Simulation summary

compound  symmetry  functional  result
tetragonal MnTe  P4₂22, #93  r2SCAN+rVV10  conventional cell volume 238.8 Å³; number of atoms in the cell 8; volume per atom 29.85 Å³
TaNb5  Cmmm  DFT-PBEsol  unit cell volume 210.6 Å³; number of atoms in the cell 12
trigonal TiZr₂N₃  P3̄m1, #164  TPSS  unit cell volume (Z = 1) 67.62 Å³
Tl2ZrSe3  P21/m  r2SCAN+rVV10  unit cell volume (12 atoms) 335.2 Å³; volume per atom 27.93 Å³
orthorhombic LiCoHfO₄  Imma, #74  PBE+U  cell volume V 306.9 Å³; number of atoms in the cell 28; volume per atom 10.96 Å³
C15 Rh2La  Fd-3m  DFT (LDA)  conventional cell volume 427.9 Å³; number of formula units Z 8
monoclinic Rh₄Co  C2/m, #12  DFT-PBEsol  cell volume V 130.0 Å³; number of formula units Z 2
orthorhombic LaScSe₂S  Pnma, #62  DFT-r2SCAN  unit-cell volume 497.0 Å³; number of formula units Z 4